First-principles data

* rock-salt baria [Fm-3m, #225], temperature: 300, carriers: electrons, doping: 19: AMSET in r2SCAN with spin-orbit coupling μe (AMSET, 300 K) 27 cm² V⁻¹ s⁻¹, thermoelectric power from AMSET for 10¹⁹ electrons/cm³ at room temperature -253 μV K⁻¹, peak n-type thermoelectric power factor S²σ at room temperature from AMSET 17.8 μW/(cm K²); vs lab value: electron mobility = 5 cm²/(V s) (298 K)